{"formula": "wurtzite InAs", "sg": "P63mc", "xc": "DFT (LDA)", "unit cell volume [Å³]": 111.3, "number of atoms in the cell": 4, "volume per atom [Å³]": 27.81}
{"formula": "orthorhombic ScMgAl", "sg": "Imma", "xc": "AM05", "unit cell volume [Å³]": 242.7, "number of formula units Z": 4}
{"formula": "orthorhombic HfAuAgZn", "sg": "Imm2", "xc": "PET-OMat-S (machine-learned potential)", "unit cell volume [Å³]": 141.5, "number of atoms in the cell": 8}
{"formula": "brookite TiO2", "sg": "Pbca", "xc": "GFN1-xTB (tight binding)", "unit cell volume (24 atoms) [Å³]": 230.8}
{"formula": "cubic V3Mn4Al", "sg": "Im-3m", "xc": "r2SCAN+rVV10", "unit-cell volume [Å³]": 213.3, "number of formula units Z": 2}
{"formula": "trigonal In4NPAs2", "sg": "P3m1", "xc": "hybrid DFT (HSE06)", "cell volume V [Å³]": 194.3, "number of formula units Z": 1}
{"formula": "orthorhombic KLaGe2O6", "sg": "Imm2", "xc": "DFT (PBEsol)", "unit cell volume [Å³]": 220.0, "number of formula units Z": 2}
{"formula": "rhombohedral ZnHfF6", "sg": "R-3", "xc": "r2SCAN+D3(BJ)", "unit cell volume (hexagonal axes) [Å³]": 330.0, "number of formula units Z": 3}